[r2SCAN] monoclinic GaPt₆Sr₂Ge (C2/m): absorption of a small sphere in water (400 to 700 nm) = 15 μm²/μm³, absorption of a small sphere in water (700 to 1350 nm) = 6.1 μm²/μm³